With a hydrogen-like model (on r2SCAN+rVV10's band mass), we obtain for interstitial F in BiSb3Te6 in R-3m (remark: a hydrogen-like estimate) an acceptor level above the VBM of 0.00 eV and an ionization energy of the deepest defect level, measured from the nearer band edge of 0.00 eV.
Calculations on orthorhombic ZrNb<sub>2</sub>C<sub>2</sub> in Immm, orthorhombic with DFT (r2SCAN) yield a F<sub>vib</sub> including zero-point energy at 50 K of 67 meV atom⁻¹, a F<sub>vib</sub> including zero-point energy at 100 K of 65 meV atom⁻¹, a F<sub>vib</sub> including zero-point energy at 200 K of 57 meV atom⁻¹, a F<sub>vib</sub> including zero-point energy at 298 K of 41 meV atom⁻¹, a F<sub>vib</sub> including zero-point energy at 600 K of -44 meV atom⁻¹ and a F<sub>vib</sub> including zero-point energy at 1000 K of -213 meV atom⁻¹.
With r2SCAN+rVV10, we obtain for monoclinic Li<sub>3</sub>SrNiBi<sub>5</sub> in C2/m, monoclinic a density ρ of 8.02 g/cm^3, an E<sub>hull</sub> (compound itself excluded from the hull) of 53 meV atom⁻¹, a cohesive energy per atom of 2.86 eV/atom and a Fermi-level density of states of 0.46 per eV per atom.
With DFT (r2SCAN), we obtain for δ-WO<sub>3</sub> an electron effective mass at 8° from the a axis of 0.31 m_e and an effective electron mass at 8° to the b* axis of 0.38 m_e.
With r2SCAN+rVV10, we obtain for a-(Al<sub>2</sub>O<sub>3</sub>)<sub>0.626</sub>(TiO<sub>2</sub>)<sub>0.374</sub> (remark: a learned potential made the glass) a minimum thermal conductivity κ<sub>min</sub> at 300 K from the Cahill model of 1.4 W m-1 K-1, a Cahill minimum lattice thermal conductivity κ<sub>min</sub> at high temperature of 1.8 W m-1 K-1, a P-wave velocity V<sub>P</sub> of 7.69 km s⁻¹ and a transverse elastic wave velocity of 4.16 km s⁻¹.
Calculations on rhombohedral Sr<sub>2</sub>Pd<sub>6</sub>SnAs in R-3m, rhombohedral with DFT (r2SCAN) yield an interband imaginary permittivity ε″ at 0.5 eV of 50, an interband imaginary permittivity ε″ at 0.75 eV of 37, an interband imaginary permittivity ε″ at 1 eV of 23, an interband imaginary permittivity ε″ at 1.25 eV of 14, an interband imaginary permittivity ε″ at 1.5 eV of 15 and an interband imaginary permittivity ε″ at 2 eV of 16.
Calculations on a vacant Mg site (Va<sub>Mg</sub>) in tetragonal AgMg<sub>2</sub>InSe<sub>4</sub> in I-42m, tetragonal (growth conditions most conducive to defect formation) with r2SCAN+rVV10 with HSE06 band edges (remark: further charges may be stable) yield an energy of formation for net charge +4 with the electron chemical potential at the VBM of 2.66 eV, an energy of formation for net charge +3 with the electron chemical potential at the VBM of 1.98 eV, an energy of formation for net charge +2 with the electron chemical potential at the VBM of 1.68 eV, an energy of formation for net charge +1 with the electron chemical potential at the VBM of 2.22 eV, an energy of formation for net charge -1 with the electron chemical potential at the VBM of 2.68 eV and an energy of formation for net charge -2 with the electron chemical potential at the VBM of 3.96 eV.
With DFT (r2SCAN), we obtain for cubic ZrVZn<sub>4</sub> in F-43m, cubic an interband imaginary permittivity ε″ at 3 eV of 16 and an interband imaginary permittivity ε″ at 5 eV of 8.3.
Calculations on MnRuAs in Pnma with DFT (r2SCAN) yield a theoretical band gap E<sub>g</sub> of 0.00 eV.
With r2SCAN+rVV10, we obtain for monoclinic V<sub>5</sub>Te<sub>6</sub> in C2/m, monoclinic an average volume per atom of 24.1 A^3/atom.
With DFT (r2SCAN), we obtain for SrCa4Al5Sn in P-6m2 a ħω_p (intraband, unscreened) of 2.53 eV, a smallest principal value of unscreened ħω_p of 2.48 eV, a lowest volume plasmon energy E<sub>p</sub> of 12.08 eV, a solar absorptivity of the opaque material of 44 %, a visible light transmission (VLT) through a 10 nm film of 21 % and a hyperbolic bandwidth of 0.00 eV.
Calculations on monoclinic RbTl<sub>2</sub>TaCl<sub>8</sub> in P2/m, monoclinic with r2SCAN+rVV10 yield a Rb 4p orbital occupancy per atom of 6.0, a centre of gravity of the occupied Rb 4p states with respect to the top of the valence band of -9.59 eV, a Tl 6s orbital occupancy per atom of 1.9, a centre of gravity of the occupied Tl 6s states with respect to the top of the valence band of -3.24 eV, a Tl 6p orbital occupancy per atom of 0.8 and a Ta 5d orbital occupancy per atom of 3.3.
With hybrid DFT (HSE06), we obtain for C9H11NO6S in P-1 a theoretical direct band gap of 3.16 eV and a theoretical fundamental gap including spin–orbit effects of 3.07 eV.
Calculations on orthorhombic TaNi<sub>2</sub>TeSe in Pnma, orthorhombic with r2SCAN+rVV10 yield an electronic density of states at the Fermi level N(E<sub>F</sub>) of 0.52 per eV per atom.
With r2SCAN+U, we obtain for orthorhombic HoMnO<sub>3</sub> in Pnma, orthorhombic a per-axis rms displacement of Ho atoms from equilibrium at 0 K of 0.031 Å, a per-axis rms displacement of Mn atoms from equilibrium at 0 K of 0.037 Å and a per-axis rms displacement of O atoms from equilibrium at 0 K of 0.054 Å.
Calculations on rhombohedral NiGeO<sub>3</sub>(0001) in R-3, rhombohedral (18.2-Å-thick slab) with r2SCAN+rVV10 yield a net magnetization of 0.40 Bohr magnetons per atom.
Calculations on tetragonal Y<sub>2</sub>ScGaN in P4/mmm, tetragonal with DFT (r2SCAN) yield an electronic density of states at the Fermi level N(E<sub>F</sub>) of 0.44 per eV per atom.
With derived from the RPA on the spins' coupling (on r2SCAN+U's orbitals), we obtain for double perovskite NiMnIn<sub>2</sub>O<sub>6</sub> (remark: too small to rank the orders) an E<sub>FM</sub> − E<sub>AFM</sub> for the lowest antiparallel configuration (RPA) of -2.1 meV per magnetic atom.
Calculations on Na2ZnSn2S6 in Fdd2 (on the r2SCAN+rVV10 structure) with G0W0@PBE yield a theoretical band gap E<sub>g</sub> of 3.17 eV. In the lab, it shows a band gap of 2.71 eV (orthorhombic).
With r2SCAN+rVV10 shifted to the HSE06 gap, we obtain for tetragonal FrMg<sub>4</sub>Sb<sub>3</sub> in P4/mmm, tetragonal a theoretical absorption threshold measured from the band-gap energy of 0.95 eV, an absorption threshold for vertical transitions at α = 10 μm⁻¹ of 2.92 eV, an α<sub>direct</sub> at λ = 589 nm of 0.44 per μm and a photovoltaic efficiency limit of a 0.5 μm film from direct optical transitions of 14.1 %.
With DFT (r2SCAN), we obtain for monoclinic RbCa(NH<sub>2</sub>)<sub>3</sub> in C2/c, monoclinic a density ρ of 2.23 g/cm^3.
Calculations on tetragonal SrAuIn<sub>6</sub> in P4/mmm, tetragonal with DFT (r2SCAN) yield an electronic density of states N(E<sub>F</sub>) with SO coupling of 0.32 per eV per atom.
Calculations on Ta<sub>3</sub>N<sub>5</sub>(001) with a Ni<sub>2</sub>Si(001) overlayer with r2SCAN+rVV10 with HSE06 band edges (remark: this method failed a lab check: a barrier's change between two metals on one substrate) yield a Schottky barrier Φ<sub>n</sub> of 0.372 eV and a Schottky barrier Φ<sub>p</sub> of 1.86 eV.
Calculations on monoclinic ordered Si<sub>2.5</sub>Ge<sub>1.5</sub>C in Cm, monoclinic (pressure: 3 GPa) with SOGGA yield a mean density of states in a window of roughly ±0.2 eV centred on E<sub>F</sub> of 0.076 states/eV per atom.